Calculated properties

We ran r²SCAN on CaZn13 (Fm-3c) and found that its states at the Fermi level per eV per atom of its element (Ca 3d) is 0.36 and its states at the Fermi level per eV per atom of its element (Zn 3d) is 0.004.